Computed values

rhombohedral lutetium orthoaluminate (space group No. 161) was studied in r²SCAN, where its unit cell volume (hexagonal axes) equals 300.3 Å³ and its number of formula units Z equals 6.